Simulation summary

According to r²SCAN+rVV10, the rubidium scandium uranium sulfide Rb₄ScU₃S₈ (space group R3̄m, rhombohedral) has a scandium electric field gradient (V_zz) of 0.24 ×10²¹ V/m², a Sc-site field-gradient asymmetry parameter of 0.00, an absolute value of eQV_zz/h at the scandium nucleus of 1.29 MHz and a maximum scandium nuclear quadrupole resonance (NQR) frequency of 0.277 MHz.
At the r²SCAN+rVV10 level, Rb2CdZnP2 (space group P-6m2) shows a zinc electric field gradient (V_zz) of 12.3 ×10²¹ V/m², a Zn-site field-gradient asymmetry parameter of 0.00, an absolute value of eQV_zz/h at the zinc nucleus of 36.2 MHz and a maximum zinc nuclear quadrupole resonance (NQR) frequency of 10.8 MHz.
At the r²SCAN+rVV10 level, C19H12O2S (space group P-1) shows a sulfur electric field gradient (V_zz) of 16.0 ×10²¹ V/m², a S-site field-gradient asymmetry parameter of 0.59, an absolute value of eQV_zz/h at the sulfur nucleus of 26.9 MHz and a maximum sulfur nuclear quadrupole resonance (NQR) frequency of 14.2 MHz.
At the r2SCAN level, the cobalt rhodium palladium arsenide CoRhPd₂As₂ (space group P4̄m2, tetragonal) shows a cobalt electric field gradient (V_zz) of -0.87 ×10²¹ V/m², a Co-site field-gradient asymmetry parameter of 0.00, an absolute value of eQV_zz/h at the cobalt nucleus of 8.87 MHz, a maximum cobalt nuclear quadrupole resonance (NQR) frequency of 1.90 MHz, a rhodium electric field gradient (V_zz) of 1.30 ×10²¹ V/m² and a Rh-site field-gradient asymmetry parameter of 0.00.
According to r2SCAN, BaY2GeN4 (space group Cmcm) has a barium electric field gradient (V_zz) of 13.5 ×10²¹ V/m², a Ba-site field-gradient asymmetry parameter of 0.26, an absolute value of eQV_zz/h at the barium nucleus of 77.2 MHz, a maximum barium nuclear quadrupole resonance (NQR) frequency of 39.1 MHz, an yttrium electric field gradient (V_zz) of 4.69 ×10²¹ V/m² and an Y-site field-gradient asymmetry parameter of 0.37.
According to r²SCAN+U, YNMO (Y₂NiMnO₆) (space group P2₁/c, monoclinic) has a manganese electric field gradient (V_zz) of 1.21 ×10²¹ V/m², a Mn-site field-gradient asymmetry parameter of 0.50, an absolute value of eQV_zz/h at the manganese nucleus of 9.68 MHz and a maximum manganese nuclear quadrupole resonance (NQR) frequency of 2.78 MHz.
At the r²SCAN+rVV10 level, Ra2SrN2 (space group P-3m1) shows a nitrogen electric field gradient (V_zz) of -0.71 ×10²¹ V/m², a N-site field-gradient asymmetry parameter of 0.00, an absolute value of eQV_zz/h at the nitrogen nucleus of 0.351 MHz and a maximum nitrogen nuclear quadrupole resonance (NQR) frequency of 0.264 MHz.
At the r²SCAN+U level, Fr2KV3F12 (space group R-3) shows a vanadium electric field gradient (V_zz) of 7.31 ×10²¹ V/m², a V-site field-gradient asymmetry parameter of 0.87, an absolute value of eQV_zz/h at the vanadium nucleus of 9.19 MHz and a maximum vanadium nuclear quadrupole resonance (NQR) frequency of 1.81 MHz.
At the r2SCAN level, TiVGeC (space group P6₃mc, hexagonal) shows a titanium electric field gradient (V_zz) of 1.67 ×10²¹ V/m², a Ti-site field-gradient asymmetry parameter of 0.00, an absolute value of eQV_zz/h at the titanium nucleus of 9.97 MHz, a maximum titanium nuclear quadrupole resonance (NQR) frequency of 2.14 MHz, a vanadium electric field gradient (V_zz) of -0.30 ×10²¹ V/m² and a V-site field-gradient asymmetry parameter of 0.00.
According to r2SCAN, RhZnGa intermetallic (space group Pmmm, orthorhombic) has a rhodium electric field gradient (V_zz) of -7.32 ×10²¹ V/m², a Rh-site field-gradient asymmetry parameter of 0.27, a zinc electric field gradient (V_zz) of 11.3 ×10²¹ V/m², a Zn-site field-gradient asymmetry parameter of 0.57, an absolute value of eQV_zz/h at the zinc nucleus of 33.3 MHz and a maximum zinc nuclear quadrupole resonance (NQR) frequency of 9.46 MHz.
At the r2SCAN level, Sr3Ag2Ge3 (space group Cmcm) shows a silver electric field gradient (V_zz) of 16.9 ×10²¹ V/m² and an Ag-site field-gradient asymmetry parameter of 0.31.
According to r²SCAN+rVV10, the rubidium niobium sulfide RbNbS₆ (space group Cc, monoclinic) has a rubidium electric field gradient (V_zz) of 3.36 ×10²¹ V/m², a Rb-site field-gradient asymmetry parameter of 0.47, an absolute value of eQV_zz/h at the rubidium nucleus of 10.8 MHz, a maximum rubidium nuclear quadrupole resonance (NQR) frequency of 5.62 MHz, a niobium electric field gradient (V_zz) of 3.73 ×10²¹ V/m² and a Nb-site field-gradient asymmetry parameter of 0.69.
At the r2SCAN level, VCo₅ intermetallic (space group Cmmm, orthorhombic) shows a vanadium electric field gradient (V_zz) of -0.50 ×10²¹ V/m², a V-site field-gradient asymmetry parameter of 0.31, an absolute value of eQV_zz/h at the vanadium nucleus of 0.629 MHz and a maximum vanadium nuclear quadrupole resonance (NQR) frequency of 0.133 MHz.
At the r2SCAN level, PuMg2H7 (space group P41212) shows a magnesium electric field gradient (V_zz) of 0.32 ×10²¹ V/m², a Mg-site field-gradient asymmetry parameter of 0.91, an absolute value of eQV_zz/h at the magnesium nucleus of 1.56 MHz and a maximum magnesium nuclear quadrupole resonance (NQR) frequency of 0.417 MHz.
At the r2SCAN level, Ba₃MgAg₃ intermetallic (space group C2/m, monoclinic) shows a magnesium electric field gradient (V_zz) of 0.31 ×10²¹ V/m², a Mg-site field-gradient asymmetry parameter of 0.79, an absolute value of eQV_zz/h at the magnesium nucleus of 1.49 MHz and a maximum magnesium nuclear quadrupole resonance (NQR) frequency of 0.409 MHz.
At the r2SCAN level, Sc₄MgAg intermetallic (space group P4/mmm, tetragonal) shows a magnesium electric field gradient (V_zz) of -0.28 ×10²¹ V/m², a Mg-site field-gradient asymmetry parameter of 0.00, an absolute value of eQV_zz/h at the magnesium nucleus of 1.33 MHz, a maximum magnesium nuclear quadrupole resonance (NQR) frequency of 0.400 MHz, a silver electric field gradient (V_zz) of -3.29 ×10²¹ V/m² and an Ag-site field-gradient asymmetry parameter of 0.00.